Computed values

| Formula | Symmetry | System | Method | Remark | Result |
|---|---|---|---|---|---|
| monoclinic Lu(NO3)(OH)2 | P21 | - | r2SCAN+rVV10 | - | layer thickness between outermost nuclei 8.77 Å; layer spacing in the crystal 7.65 Å; shortest contact between layers 1.91 Å |
| PrCd (110) grown on Bi2Sn2O7 (110) | - | - | r2SCAN+rVV10 | this method failed a lab check: work of separation | work of separation 3.11 J/m² |
| CaRh2Al2 | P4/nmm | - | r2SCAN meta-GGA | - | volume 18.0 Å³ per atom |
| Li4MnSn2Se7 | Cc | - | r2SCAN+rVV10 | - | elastic constant (C46) 0.1 GPa |
| PbMoF6 | P312 | -1.5% uniaxial strain along [0001] | sX-LDA | - | largest spin moment on one atom 1.803 μB |
| tetragonal Mg4TeSe2S | P-4m2 | - | r2SCAN+U, scaled to measurement | - | energy of Mn²⁺'s emission from r2SCAN+U 2.23 eV |
| Sc8C3NS4 | R-3m | - | r2SCAN meta-GGA | - | field gradient Vzz (C) 0.21 ×10²¹ V/m²; field gradient's asymmetry (C) 0.40; field gradient Vzz (N) 0.09 ×10²¹ V/m²; field gradient's asymmetry (N) 0.00; quadrupole coupling size (N) 0.042 MHz; highest NQR line (N) 0.032 MHz |
| trigonal CaMg2Sb2 | P-3m1 | - | r2SCAN with spin–orbit coupling | The undoped crystal's own electrons and holes change the coefficient by 10 μV/K or more up to 10¹⁸ per cm³ at 900 K, and the second set's often at heavier doping and lower temperature too. Those values hang on the gap, and on giving electrons and holes the same relaxation time. r2SCAN usually makes a gap too narrow. HSE06 gives these bands a gap of 1.14 eV | undoped Seebeck coefficient (600 K) -146 μV/K; undoped Seebeck coefficient (900 K) -150 μV/K |
| rhombohedral BaCaPI | R3m | - | r2SCAN meta-GGA | - | lowest optical phonon at the zone centre (negative if imaginary) 58.26 cm⁻¹; mean lattice thermal conductivity at 300 K 1.810 W/(m K); lattice thermal conductivity across the c axis at 300 K 2.113 W/(m K); lattice thermal conductivity along the c axis at 300 K 1.206 W/(m K); mean lattice thermal conductivity at 300 K with a single isotope of each element 1.816 W/(m K) |
| amorphous B55C45 (ρ = 2.778 g/cm³) | - | - | r2SCAN with HSE06's shift | a learned potential made the glass; this method failed a lab check: refractive index | refractive index at 633 nm 3.445 |
| C6H14N2O10 | P-1 | - | r2SCAN+rVV10 | - | electron density of states mass 5.9 m_e; effective density of conduction states at 300 K 3.6e+20 per cm³; distance to the next conduction band 0.01 eV; hole mass 3.5 m_e; hole density of states mass 5.8 m_e; effective density of valence states at 300 K 3.5e+20 per cm³ |
| tetragonal ScRuCu2 | P4/mmm | - | r2SCAN meta-GGA | - | magnetisation 0.11 T; spin polarisation at Fermi level -20 % |